Calculated properties

formula  space group  system  theory  remark  result
stannite Cu₂ZnSiTe₄  I4̄2m, #121  at 6 GPa  DFT-PBEsol  -  lowest optical phonon at the zone centre (negative if imaginary) 39.28 cm⁻¹
tetragonal Sr₂InTaO₆  I4/m, #87  In-site Mg (Mg_In), in the growth that favours it most  r2SCAN with HSE06 band edges  further charges may be stable; The perfect crystal gains by a distortion that a defect or a carrier set off in another calculation, so it is probably unstable at 0 K, and these numbers are for the undistorted form  formation energy with Fermi level at valence band top (charge -1) 2.21 eV
La6Si2Te3Se  C2/m  -  r2SCAN+rVV10  -  bulk modulus 61 GPa
monoclinic Li₃NpS₄  P2/c, #13  -  DFT-r2SCAN  -  bulk modulus 41 GPa
orthorhombic Ba₃CoRu₂O₉  Cmcm, #63  -  r2SCAN+U  -  electrons per atom (filled shells, Ba 5p) 5.9; band centre from the valence band top (filled shells, Ba 5p) -11.32 eV; electrons per atom (filled shells, Co 3d) 7.1; band centre from the valence band top (filled shells, Co 3d) -3.12 eV; electrons per atom (filled shells, Ru 4d) 5.7; band centre from the valence band top (filled shells, Ru 4d) -4.25 eV
Ga contact to AlSb (110)  -  -  r2SCAN with HSE06 band edges  this method failed a lab check: a barrier's change between two contacts on one III–V crystal; this method failed a lab check: a barrier's change between two nitrides or other such compounds on Si or Ge  electron barrier 1.09 eV; hole barrier 0.48 eV
tetragonal Ta₂NbRh  P4₂/mmc, #131  -  DFT-r2SCAN  -  mean interband ε2 from 800 to 2500 nm 59
Y2RhSnSi  C2/m  -  DFT-r2SCAN  -  states at the Fermi level 0.52 per eV per atom
tetragonal Cs₄HTeI  I4mm, #107  -  r2SCAN+rVV10  -  volume 46 Å³/atom
HgGeSe  C2/m  holes  r2SCAN+SOC  The undoped crystal's own electrons and holes change the coefficient by 10 μV/K or more up to 10²⁰ per cm³ at 300 K, up to 10²⁰ at 600 K and up to 10²⁰ at 900 K, and the second set's often at heavier doping and lower temperature too. Those values, of which some even have their sign reversed, hang on the overlap, and on giving electrons and holes the same relaxation time. r2SCAN can close a real gap. HSE06 gives these bands no gap  Seebeck coefficient at 600 K (doping 1e+18 per cm³) -31 μV/K; Seebeck coefficient at 600 K (doping 1e+19 per cm³) -31 μV/K; Seebeck coefficient at 600 K (doping 1e+20 per cm³) -27 μV/K; Seebeck coefficient at 600 K (doping 1e+21 per cm³) 20 μV/K
ScCo2Sn  Fm-3m  at 20 GPa  optB86b-vdW  -  lowest optical phonon at the zone centre (negative if imaginary) 225.1 cm⁻¹
rhombohedral Ga₂Hf₅N₃  R3̄m, #166  (011̄5)-oriented surface  DFT-r2SCAN  -  surface energy 1.7 J/m2
tetragonal Rh₄PdGa₅  P4/mmm, #123  -  DFT-PBEsol  without LO-TO splitting  highest zone-center phonon 244 cm-1
ZrO₂ (111̄) (P2₁/c)/HfO₂ (111̄) (P2₁/c) junction  -  -  r2SCAN+rVV10  -  work of separation 2.83 J/m²; shortest distance across 2.05 Å; interface dipole -0.248 eV
Mg4GaSn3  P4/mmm  -  DFT-r2SCAN  -  bulk modulus 51 GPa
HgCdAs4O12  C2/m  -  DFT-HSE06  -  calculated band gap 3.0 eV